Simulation summary

r2SCAN+rVV10 run on RhIr [R-3m], partner: sapphire(0001) finished: work of adhesion to sapphire(0001) by r2SCAN+rVV10 = 2.09 J/m², wetting ratio with sapphire(0001) by r2SCAN+rVV10 = 0.37